{"formula": "amorphous ZrSiO4", "case": "Fe on Si's site, mean over sites", "xc": "hybrid DFT (HSE06)", "remark": "this method missed its lab check; a learned potential made the glass; only 2 of 6 sites gave a value", "vertical defect level above E_v, charge state 0 to +1 [eV]": -0.20, "vertical trap depth below the conduction band edge for q = 0 → +1 [eV]": 5.87, "vertical defect level above E_v, charge state -3 to -2 [eV]": 3.96, "vertical trap depth below the conduction band edge for q = -3 → -2 [eV]": 1.54}
{"formula": "silicon-nitrogen-oxygen glass (36.4 at.% Si, 18.2 at.% N and 45.5 at.% O)", "case": "C substituting for O (CO), mean of the individual site values", "xc": "hybrid DFT (HSE06)", "remark": "this method missed its lab check in oxides; a learned potential made the glass; HSE06 spreads holes too much in silica; only 3 of 6 sites gave a value", "vertical defect level above E_v, charge state 0 to +1 [eV]": -0.26, "vertical trap depth below the conduction band edge for q = 0 → +1 [eV]": 5.92}
{"formula": "tungsten-oxygen glass (25 at.% W and 75 at.% O)", "case": "Ti substituting for W (TiW), mean of the individual site values", "xc": "hybrid DFT (HSE06)", "remark": "this method missed its lab check; a learned potential made the glass", "vertical defect level above E_v, charge state -1 to -2 [eV]": 3.21, "vertical trap depth below the conduction band edge for q = -1 → -2 [eV]": 0.56}
{"formula": "titanium-oxygen glass (33.3 at.% Ti and 66.7 at.% O)", "case": "C interstitial defect (C_i), mean of the individual site values", "xc": "hybrid DFT (HSE06)", "remark": "this method missed its lab check; a learned potential made the glass; only 1 of 6 sites gave a value", "vertical defect level above E_v, charge state +3 to +2 [eV]": 3.84, "vertical trap depth below the conduction band edge for q = +3 → +2 [eV]": 0.43}